Simulation summary

When the (101) surface of C16 Zr2Ni (space group I4/mcm) (ending in Zr over Ni) is calculated with DFT (r2SCAN), the surface energy is 1.86 J/m2. When the LiAuS(010) surface (space group Fddd, No. 70) (top layer S, then half a layer of Li and 2 Au) is calculated with DFT (r2SCAN), the surface energy is 0.47 J/m2.